Computed values

| Compound | Symmetry | System | Functional | Remark | Result |
|---|---|---|---|---|---|
| Hf2TiNi2Pd2P4 | Pm | - | r2SCAN | - | electric field gradient V_zz at Ti -2.31 ×10²¹ V/m²; asymmetry parameter of the electric field gradient at Ti 0.31; magnitude of C_Q(Ti) 13.8 MHz; highest pure quadrupole resonance frequency of titanium 2.92 MHz |
| HfCrIr2 | P4/mmm | - | r2SCAN | - | magnetization M 0.00 μ_B/atom |
| SrPu(PO4)2 | C2/m | - | r2SCAN+U | - | P–O nearest-neighbor distance 1.50 Å; Pu–O nearest-neighbor distance 2.21 Å; Sr–O nearest-neighbor distance 2.54 Å |
| Mg2ScMoO6 | P1 | - | r2SCAN+U | - | slope of E_g versus pressure -4.5 meV/GPa; calculated volumetric deformation potential of the energy gap 0.76 eV; calculated dE_g^dir/d ln V 0.45 eV; logarithmic volume derivative of the magnetic moment 0.26; inverse volume compressibility 169 GPa |
| Na2AgScCl6 | R3 | - | HSE06 | - | calculated E_g^dir 4.70 eV; calculated band gap with SOC 4.55 eV |
| Ni4SnSiO8 | F-43m | - | HSE06 | - | minimum optical phonon frequency ω_min at the Γ point (imaginary modes negative) 151.4 cm^-1 |
| Sc4AuC2As | P-6m2 | - | r2SCAN | - | net spin magnetic moment including spin–orbit interaction 0.12 μB per formula unit |
| RbSrRhF6 | Imma | - | HSE06 | - | calculated band gap E_g 3.36 eV |
| ScTa5C5 | C2/m | - | r2SCAN | - | D_calc 12.65 g/cm^3; energy above the lowest-energy combination of other phases 28 meV atom⁻¹; energy of cohesion 8.16 eV per atom; DOS at the Fermi level 0.27 per eV per atom |
| amorphous As27S73 | - | - | r2SCAN+rVV10 | a learned potential made the glass; this method failed its lab check; its conductivities tend to be low | harmonic (Allen-Feldman) thermal conductivity at 600 K 0.179 W/(m·K) |
| TmPd2Si2 | I4/mmm | (101) surface, ending in Pd over Si | r2SCAN | - | vacuum work function 4.88 eV |
| SrIn2Se4 | Fddd | substitutional lanthanum impurity at the strontium site (La_Sr), 8a position (0.12, 0.12, 0.12), optimal growth conditions for forming this defect | r2SCAN+rVV10 with HSE06 band edges | further charges may be stable | defect formation energy of the +1 charge state for E_F at the valence band edge -1.42 eV |
| IrSn2 | Fm-3m | - | PBEsol | - | compression modulus 129 GPa |
| Mg4NiAu3 | P4/mmm | - | r2SCAN | - | L* (CIELAB colour) 91; a* 0.00; CIE 1976 b* coordinate 0.00; CIELAB chroma 0.00 |
| Bi | Cmmm | - | r2SCAN+rVV10 | - | elastic constant C11 78.7 GPa; elastic constant C12 64.3 GPa; elastic constant C13 6.3 GPa; elastic constant C22 80.1 GPa; elastic constant C23 3.4 GPa; elastic constant C33 73.7 GPa |
| amorphous Ni0.56Ir0.28P0.16 | - | - | r2SCAN | a learned potential made the glass | material density 12.6 g/cm^3 |